| Compound | Space group | Functional | Remark | Result |
|---|---|---|---|---|
| LiNbSi2O7·3H2O | P1 | r²SCAN | - | net magnetic moment μ 0.00 μB/atom |
| CsTlTiCl6 | P3m1 | r²SCAN | doubtful: it includes the strain energy of another functional's geometry | formation energy -1.87 eV per atom |
| UO2(SO4) | I-43d | r²SCAN, of the electrons alone, at long wavelengths | - | index of refraction 1.713; double refraction 0.000 |
| Ti2B2O | R-3m | GGA-PBEsol | - | square-wire resistivity ρ (w = 8 nm, T = 300 K) 25.6 μΩ-cm |